Simulation summary

formula; symmetry; functional; result
Ruddlesden–Popper Sr3Ti2O7; I4/mmm; HSE06; unit cell volume (Z = 2) 308.3 Å³
rhombohedral Ir₂Ag₃; R3̄m, rhombohedral; r²SCAN; "unit cell volume (hexagonal axes) 235.9 Å³; number of formula units Z 3"
rock-salt YAs; Fm-3m; LDA; "unit cell volume 184.4 Å³; number of atoms in the cell 8"
MoZn2Al; P4/mmm; r²SCAN; "unit cell volume 57.00 Å³; number of formula units Z 1; volume per atom 14.25 Å³"
hexagonal KAs₄O₆(N₃); P6/mmm, hexagonal; HSE06; "unit cell volume (14 atoms) 235.2 Å³; volume per atom 16.80 Å³"
cubic Sr₂ZrSnO₆; Fm3̄m, cubic; PBE; unit cell volume (40 atoms) 574.1 Å³
Ag2Au3; P4/m; r²SCAN; unit cell volume (Z = 2) 173.9 Å³
hexagonal Cu₂Au₇Zn₃; P6̄2m, hexagonal; PBE; "unit cell volume 195.4 Å³; number of formula units Z 1"